DFT results

crystal, case, method, remark, result
a-Zr₃₃.₃₃O₆₆.₆₇, "phosphorus at the zirconium position, mean over sites", HSE06, this method failed its lab check; a learned potential made the glass, effective correlation energy U (charge 0) -1.72 eV
a-La₁₈.₁₈Hf₁₈.₁₈O₆₃.₆₄, "lead at the hafnium position, mean over sites", HSE06, this method failed its lab check; a learned potential made the glass, effective correlation energy U (charge -1) -1.13 eV
a-Si₄₂.₈₆N₅₇.₁₄ (at.%), "rhodium at the silicon position, mean over sites", HSE06, this method failed its lab check in oxides; a learned potential made the glass; only 3 of 6 sites gave a value, effective correlation energy U (charge 0) 0.83 eV